SevenNet-l3i5+D3(BJ) (machine-learned potential) run on cubic SrMg3O4 (No. 221) finished: shear modulus (VRH average) = 83.82 GPa, Young's modulus E in the Hill approximation = 202.9 GPa, Poisson's ratio (Voigt–Reuss–Hill average) = 0.210, longitudinal acoustic velocity (polycrystalline average) = 7.635 km s⁻¹, polycrystalline transverse sound velocity = 4.624 km s⁻¹, Debye temperature (elastic) = 666.7 K
r2SCAN with independent particles and G0W0's gap, where absorption reaches 1 per μm run on ZrCuSiAs-type LaZnAsO, gap: G0W0, wavelength: 808, thickness: 500 (remark: 1.21 eV above the gap) finished: photon energy at which the absorption coefficient reaches 1 μm⁻¹ = 2.82 eV